compound & space group & theory & remark & result \\
\hline
Al4IrNiY2 & Amm2, orthorhombic & r²SCAN & - & hull distance 21 meV/atom; energy of cohesion 5.10 eV atom⁻¹; DOS at the Fermi level 0.54 per eV per atom; unenhanced Sommerfeld coefficient γ 10.16 mJ/(mol K²); density 6.06 g/cm³; formation energy E_f calculated with spin–orbit coupling (SOC) -0.801 eV atom⁻¹ \\
In2PtZr & Cmcm, orthorhombic & r²SCAN & - & hull distance 123 meV/atom; energy of cohesion 4.64 eV atom⁻¹; DOS at the Fermi level 0.33 per eV per atom; unenhanced Sommerfeld coefficient γ 3.08 mJ/(mol K²); density 10.5 g/cm³; formation energy E_f calculated with spin–orbit coupling (SOC) -0.593 eV atom⁻¹ \\
Lu3C2H & Immm & r²SCAN & - & hull distance 0.0 meV/atom; energy of cohesion 5.72 eV atom⁻¹; DOS at the Fermi level 0.03 per eV per atom; unenhanced Sommerfeld coefficient γ 0.42 mJ/(mol K²); density 10.23 g/cm³ \\
Ga4Pt2Sc & R-3m, rhombohedral & PET-MAD corrected by r²SCAN, by thermodynamic integration & - & melting temperature from a DFT-corrected interatomic potential 1059 K; heat of fusion by a potential corrected by DFT 109.9 kJ/mol; ΔV_fus/V (interatomic potential with DFT correction) 5.1 % \\
Rh3Mg5 & Cmmm, orthorhombic & r²SCAN & - & hull distance 28 meV/atom; energy of cohesion 3.52 eV atom⁻¹; DOS at the Fermi level 0.22 per eV per atom; unenhanced Sommerfeld coefficient γ 4.08 mJ/(mol K²); density 5.66 g/cm³ \\
AlCuS2 & P-4m2, tetragonal & r²SCAN & - & 50 K vibrational entropy 10.0 J/(mol K); 100 K vibrational entropy 32.0 J/(mol K); 200 K vibrational entropy 73.6 J/(mol K); 298 K vibrational entropy 105.6 J/(mol K); 600 K vibrational entropy 170.0 J/(mol K); 1000 K vibrational entropy 220.0 J/(mol K) \\
TaInSe2 & P-6m2, hexagonal & r²SCAN & - & hull distance 24 meV/atom; energy of cohesion 4.57 eV atom⁻¹; DOS at the Fermi level 0.36 per eV per atom; unenhanced Sommerfeld coefficient γ 3.44 mJ/(mol K²); density 8.28 g/cm³; formation energy E_f calculated with spin–orbit coupling (SOC) -0.716 eV atom⁻¹ \\
Ga3Y5 & C2/m, monoclinic & r²SCAN & - & hull distance 16 meV/atom; energy of cohesion 4.24 eV atom⁻¹; DOS at the Fermi level 0.67 per eV per atom; unenhanced Sommerfeld coefficient γ 12.64 mJ/(mol K²); density 5.17 g/cm³ \\
Fe70Cr15B15 glass (at.%) & - & r²SCAN & a learned potential made the glass & vibrational entropy at 300 K 3.16 k_B per atom; zero point energy EZP 44.9 meV/atom \\
NaNiC2O6 & R-3, rhombohedral & r²SCAN+U & - & hull distance 36 meV/atom; DOS at the Fermi level 0.17 per eV per atom; unenhanced Sommerfeld coefficient γ 4.0 mJ/(mol K²); density 3.26 g/cm³ \\
SrRh3Sb2 & C2/m & r²SCAN & - & hull distance 0.0 meV/atom; energy of cohesion 4.54 eV atom⁻¹; DOS at the Fermi level 0.50 per eV per atom; unenhanced Sommerfeld coefficient γ 7.02 mJ/(mol K²); density 8.77 g/cm³; formation energy E_f calculated with spin–orbit coupling (SOC) -0.665 eV atom⁻¹ \\
ScMnGe2 & Immm & r²SCAN & - & hull distance 7 meV/atom; energy of cohesion 4.30 eV atom⁻¹; DOS at the Fermi level 0.47 per eV per atom; unenhanced Sommerfeld coefficient γ 4.44 mJ/(mol K²); density 6.00 g/cm³ \\